Calculated properties

1. Ni$_2$PdCu$_3$ [R-3m]: r2SCAN total spin moment 1.15 μB per formula unit